Simulation summary

Q: What does PBEsol give for Pd5Al in #62?
A: The phonon cutoff energy is 39 meV.

Task: estimate the r2SCAN result for InAlPSb in P1.
Answer: unit cell dimension a 4.255 Å, b-axis lattice constant 7.372 Å and c-axis lattice parameter 14.12 Å

Task: estimate the r2SCAN+rVV10 result for the interface between Ir (001) and polar orthorhombic hafnia-structured HfO2 (210).
Answer: metal–substrate distance 2.08 Å

Task: estimate the r2SCAN result for La2ThPN5 in I4/mcm.
Answer: volume per atom 14.0 Å3/atom